## cubic Mn2 Ni1 Se4 (#227)
HSE06 results
calculated band gap: 0.00 eV